{"formula": "rubidium gadolinium telluride (RbGdTe4)", "sg": "#125", "xc": "r²SCAN+rVV10", "rms displacement at 298 K (Rb, c) [Å]": 0.147, "rms displacement at 298 K (Rb, perpendicular to c) [Å]": 0.164, "rms displacement at 298 K (Gd, c) [Å]": 0.142, "rms displacement at 298 K (Gd, perpendicular to c) [Å]": 0.099, "rms displacement at 298 K (Te, c) [Å]": 0.147, "rms displacement at 298 K (Te, perpendicular to c) [Å]": 0.111}
{"formula": "SrNi2(AsO4)2", "sg": "#148", "xc": "r²SCAN+U", "rms displacement at 298 K (Sr, c) [Å]": 0.121, "rms displacement at 298 K (Sr, perpendicular to c) [Å]": 0.138, "rms displacement at 298 K (Ni, c) [Å]": 0.087, "rms displacement at 298 K (Ni, perpendicular to c) [Å]": 0.066, "rms displacement at 298 K (As, c) [Å]": 0.076, "rms displacement at 298 K (As, perpendicular to c) [Å]": 0.066}
{"formula": "AlSiO3", "sg": "#162", "xc": "r2SCAN", "rms displacement at 298 K (Al, c) [Å]": 0.070, "rms displacement at 298 K (Al, perpendicular to c) [Å]": 0.053, "rms displacement at 298 K (Si, c) [Å]": 0.052, "rms displacement at 298 K (Si, perpendicular to c) [Å]": 0.054, "rms displacement at 298 K (O, c) [Å]": 0.071, "rms displacement at 298 K (O, perpendicular to c) [Å]": 0.060}
{"formula": "BaZnOTe", "sg": "#186", "xc": "r²SCAN+rVV10", "rms displacement at 298 K (Ba, c) [Å]": 0.127, "rms displacement at 298 K (Ba, perpendicular to c) [Å]": 0.108, "rms displacement at 298 K (Zn, c) [Å]": 0.105, "rms displacement at 298 K (Zn, perpendicular to c) [Å]": 0.128, "rms displacement at 298 K (O, c) [Å]": 0.106, "rms displacement at 298 K (O, perpendicular to c) [Å]": 0.122}
{"formula": "NaLa(CO3)2", "sg": "#26", "xc": "r2SCAN", "rms displacement at 298 K (C, a) [Å]": 0.085, "rms displacement at 298 K (C, b) [Å]": 0.086, "rms displacement at 298 K (C, c) [Å]": 0.088, "rms displacement at 298 K (O, a) [Å]": 0.100, "rms displacement at 298 K (O, b) [Å]": 0.102, "rms displacement at 298 K (O, c) [Å]": 0.124}
{"formula": "Na2YbGeO4", "sg": "I-42m", "xc": "r2SCAN", "rms displacement at 298 K (Na, c) [Å]": 0.102, "rms displacement at 298 K (Na, perpendicular to c) [Å]": 0.115, "rms displacement at 298 K (Yb, c) [Å]": 0.103, "rms displacement at 298 K (Yb, perpendicular to c) [Å]": 0.089, "rms displacement at 298 K (Ge, c) [Å]": 0.083, "rms displacement at 298 K (Ge, perpendicular to c) [Å]": 0.077}
{"formula": "CsTl2CdCl5", "sg": "I4/mcm", "xc": "r²SCAN+rVV10", "rms displacement at 298 K (Cl, c) [Å]": 0.172, "rms displacement at 298 K (Cl, perpendicular to c) [Å]": 0.179}
{"formula": "Ba2GaGeN", "sg": "#11", "xc": "r²SCAN+rVV10", "rms displacement at 298 K (Ge, a) [Å]": 0.099, "rms displacement at 298 K (Ge, b) [Å]": 0.088, "rms displacement at 298 K (Ge, c) [Å]": 0.126, "rms displacement at 298 K (N, a) [Å]": 0.097, "rms displacement at 298 K (N, b) [Å]": 0.115, "rms displacement at 298 K (N, c) [Å]": 0.128}